DFT-r2SCAN predicts that hexagonal CaLa2Rh (P63/mmc) has an electric field gradient V_zz at Ca of 0.19 ×10²¹ V/m², a Ca-site field-gradient asymmetry parameter of 0.00, a magnitude of e²qQ/h at the Ca site of 0.190 MHz, a highest NQR transition frequency for Ca of 0.041 MHz, an electric field gradient V_zz at La of -1.68 ×10²¹ V/m² and a La-site field-gradient asymmetry parameter of 0.00.

DFT-r2SCAN predicts that Mg2AgAu2 (C2/m) has an electric field gradient V_zz at Mg of 0.30 ×10²¹ V/m², a Mg-site field-gradient asymmetry parameter of 0.02, a magnitude of e²qQ/h at the Mg site of 1.45 MHz, a highest NQR transition frequency for Mg of 0.434 MHz, an electric field gradient V_zz at Ag of -6.26 ×10²¹ V/m² and an Ag-site field-gradient asymmetry parameter of 0.43.

r²SCAN+rVV10 predicts that trigonal BaAg2(CO3)2 (P-3) has an electric field gradient V_zz at C of 2.93 ×10²¹ V/m², a C-site field-gradient asymmetry parameter of 0.00, an electric field gradient V_zz at O of 12.2 ×10²¹ V/m², an O-site field-gradient asymmetry parameter of 0.71, a magnitude of e²qQ/h at the O site of 7.57 MHz and a highest NQR transition frequency for O of 2.10 MHz.

DFT-r2SCAN predicts that Ni3RhS6 (R3) has an electric field gradient V_zz at Rh of 0.31 ×10²¹ V/m² and a Rh-site field-gradient asymmetry parameter of 0.00.

DFT-r2SCAN gives WNi6Pt2 (P-1) an electric field gradient V_zz at W of -7.01 ×10²¹ V/m² and a W-site field-gradient asymmetry parameter of 0.62.

DFT-r2SCAN predicts that Y20Sn12C (P2/m) has an electric field gradient V_zz at C of 0.04 ×10²¹ V/m².

DFT-r2SCAN predicts that Nb4FeNi (P4/mcc) has an electric field gradient V_zz at Nb of -4.38 ×10²¹ V/m², a Nb-site field-gradient asymmetry parameter of 0.74, a magnitude of e²qQ/h at the Nb site of 33.9 MHz, a highest NQR transition frequency for Nb of 5.39 MHz, an electric field gradient V_zz at Fe of -0.32 ×10²¹ V/m² and a Fe-site field-gradient asymmetry parameter of 0.00.

DFT-r2SCAN gives tetragonal ScVFe2 (P4/mmm) an electric field gradient V_zz at Sc of -1.25 ×10²¹ V/m², a Sc-site field-gradient asymmetry parameter of 0.00, a magnitude of e²qQ/h at the Sc site of 6.66 MHz, a highest NQR transition frequency for Sc of 1.43 MHz, an electric field gradient V_zz at V of 0.08 ×10²¹ V/m² and a V-site field-gradient asymmetry parameter of 0.00.

DFT-r2SCAN predicts that TiVW (P-1) has an electric field gradient V_zz at Ti of 2.35 ×10²¹ V/m², a Ti-site field-gradient asymmetry parameter of 0.98, a magnitude of e²qQ/h at the Ti site of 14.0 MHz, a highest NQR transition frequency for Ti of 2.70 MHz, an electric field gradient V_zz at V of -0.30 ×10²¹ V/m² and a V-site field-gradient asymmetry parameter of 0.57.

DFT-r2SCAN predicts that tetragonal La5Co2Sn (I4/mcm) has an electric field gradient V_zz at Co of 2.73 ×10²¹ V/m², a Co-site field-gradient asymmetry parameter of 0.15, a magnitude of e²qQ/h at the Co site of 27.7 MHz, a highest NQR transition frequency for Co of 5.93 MHz, an electric field gradient V_zz at Sn of -4.25 ×10²¹ V/m² and a Sn-site field-gradient asymmetry parameter of 0.00.

DFT-r2SCAN predicts that millerite (NiS) (R3m) has an electric field gradient V_zz at Ni of -5.70 ×10²¹ V/m², a Ni-site field-gradient asymmetry parameter of 0.09, a magnitude of e²qQ/h at the Ni site of 22.3 MHz, a highest NQR transition frequency for Ni of 11.2 MHz, an electric field gradient V_zz at S of 0.59 ×10²¹ V/m² and a S-site field-gradient asymmetry parameter of 0.26.

r²SCAN+rVV10 gives RuIrTe6 (P-1) an electric field gradient V_zz at Ru of -1.71 ×10²¹ V/m², a magnitude of e²qQ/h at the Ru site of 19.0 MHz and a highest NQR transition frequency for Ru of 5.60 MHz.